Calculations on the manganese iron chloride Mn2FeCl6 in No. 12 with r2SCAN+U+rVV10 yield a cell volume V of 403.4 Å³ and a number of atoms in the cell of 18. Calculations on Ga2Mg3BaGe2O10Cl2 in No. 5 with r²SCAN yield a cell volume V (40 atoms) of 548.8 Å³ and a volume per atom of 13.72 Å³. Calculations on Cu2PSe4 in No. 121 with r2SCAN+rVV10 yield a unit cell volume of 307.2 Å³ and a number of formula units Z of 2. With r2SCAN+rVV10, we obtain for C27H26O5S in No. 1 a unit cell volume of 539.9 Å³, a number of formula units Z of 1 and a volume per atom of 9.150 Å³. With PBEsol, we obtain for magnesium orthogermanate in No. 227 a unit-cell volume of 565.0 Å³, a number of formula units Z of 8 and a volume per atom of 10.09 Å³. With PBE, we obtain for magnesium telluride in No. 223 a unit-cell volume (12 atoms) of 512.3 Å³. With r²SCAN, we obtain for Cs3RbSr4Sb4 in I4mm a conventional cell volume (24 atoms) of 1149 Å³. With r2SCAN+U+rVV10, we obtain for CuFeO3 in R-3 a unit cell volume (hexagonal axes, Z = 6) of 291.0 Å³. Calculations on GdCeSi2Br2 in No. 156 with r2SCAN+rVV10 yield a unit cell volume of 154.1 Å³ and a number of atoms in the cell of 6. With PBE, we obtain for Nb3Zr3CN5 in No. 8 a unit cell volume of 278.4 Å³ and a number of atoms in the cell of 24. With r²SCAN, we obtain for SmV2O6(IO3) in Pbcm a unit-cell volume (52 atoms) of 718.1 Å³ and a volume per atom of 13.81 Å³. With r²SCAN, we obtain for the magnesium zinc oxide MgZnO2 in No. 156 a volume of the unit cell of 47.23 Å³, a number of formula units Z of 1 and a volume per atom of 11.81 Å³. With r²SCAN, we obtain for the yttrium niobium nitride YNb4N5 in No. 166 a volume of the unit cell (hexagonal axes) of 339.0 Å³ and a number of formula units Z of 3. With r²SCAN, we obtain for the Ti-Fe-Ir-Bi compound Ti9Fe4Ir3Bi2 in No. 44 a volume of the conventional unit cell (Z = 2) of 590.8 Å³. Calculations on B2 nickel monoaluminide with PBEsol yield a unit cell volume of 23.44 Å³ and a number of formula units Z of 1. Calculations on UCo3B2 in P6/mmm with r²SCAN yield a volume of the conventional unit cell (6 atoms) of 63.84 Å³.